Computed values

| Formula | Symmetry | Method | Result |
|---|---|---|---|
| Co2NiPtAl4 | R-3m | r2SCAN | mean Bader basin volume (Co) 16.4 Å³; mean Bader basin volume (Ni) 18.7 Å³; mean Bader basin volume (Pt) 26.4 Å³; mean Bader basin volume (Al) 5.4 Å³ |
| Mg3Pd2In2 | No. 166 | r2SCAN | mean Bader basin volume (Mg) 6.8 Å³; mean Bader basin volume (Pd) 31.1 Å³; mean Bader basin volume (In) 25.8 Å³ |
| Mg2IrZn2 | No. 15 | r2SCAN | mean Bader basin volume (Mg) 5.9 Å³; mean Bader basin volume (Ir) 30.7 Å³; mean Bader basin volume (Zn) 17.6 Å³ |
| C8H20I4N2Pb | No. 14 | r2SCAN+rVV10 | mean Bader basin volume (N) 12.3 Å³; mean Bader basin volume (H) 6.4 Å³; mean Bader basin volume (Pb) 26.3 Å³; mean Bader basin volume (C) 7.9 Å³; mean Bader basin volume (I) 52.5 Å³ |
| BaMg2As2 | I4/mmm | r2SCAN+rVV10 | mean Bader basin volume (Ba) 29.1 Å³; mean Bader basin volume (Mg) 6.5 Å³; mean Bader basin volume (As) 42.8 Å³ |
| Ba2AsTe4 | No. 11 | r2SCAN+rVV10 | mean Bader basin volume (Ba) 28.7 Å³; mean Bader basin volume (As) 24.2 Å³; mean Bader basin volume (Te) 42.7 Å³ |
| Y6PdAl2 | No. 136 | r2SCAN | mean Bader basin volume (Y) 21.7 Å³; mean Bader basin volume (Pd) 31.0 Å³; mean Bader basin volume (Al) 39.1 Å³ |
| Au6GaGe | No. 2 | r2SCAN | mean Bader basin volume (Au) 20.0 Å³; mean Bader basin volume (Ga) 13.2 Å³; mean Bader basin volume (Ge) 15.0 Å³ |
| Zr2PtN | Cmcm | r2SCAN | mean Bader basin volume (Zr) 13.3 Å³; mean Bader basin volume (Pt) 23.0 Å³; mean Bader basin volume (N) 12.3 Å³ |
| antiperovskite La3InO | Pm-3m | r2SCAN+rVV10 | mean Bader basin volume (La) 25.5 Å³; mean Bader basin volume (In) 40.8 Å³; mean Bader basin volume (O) 12.3 Å³ |
| Ca2Rh2Ge | No. 43 | r2SCAN | mean Bader basin volume (Ca) 14.4 Å³; mean Bader basin volume (Rh) 26.9 Å³; mean Bader basin volume (Ge) 21.7 Å³ |
| CaIn2SnTe4 | P2/m | r2SCAN+rVV10 | mean Bader basin volume (Ca) 14.7 Å³; mean Bader basin volume (In) 23.3 Å³; mean Bader basin volume (Sn) 25.8 Å³; mean Bader basin volume (Te) 40.2 Å³ |
| PuGeF6 | No. 166 | r2SCAN+U | mean Bader basin volume (Pu) 16.8 Å³; mean Bader basin volume (Ge) 13.8 Å³; mean Bader basin volume (F) 17.6 Å³ |
| YMnNiC2 | I-4m2 | r2SCAN | mean Bader basin volume (Y) 14.2 Å³; mean Bader basin volume (Mn) 9.0 Å³; mean Bader basin volume (Ni) 9.6 Å³; mean Bader basin volume (C) 12.0 Å³ |
| C15H16N4O | No. 2 | r2SCAN+rVV10 | mean Bader basin volume (C) 9.6 Å³; mean Bader basin volume (H) 6.4 Å³; mean Bader basin volume (O) 16.8 Å³; mean Bader basin volume (N) 12.9 Å³ |
| C15H15FN4O2S2 | No. 2 | r2SCAN+rVV10 | mean Bader basin volume (C) 9.0 Å³; mean Bader basin volume (H) 6.1 Å³; mean Bader basin volume (O) 16.3 Å³; mean Bader basin volume (N) 13.2 Å³; mean Bader basin volume (S) 27.6 Å³; mean Bader basin volume (F) 16.6 Å³ |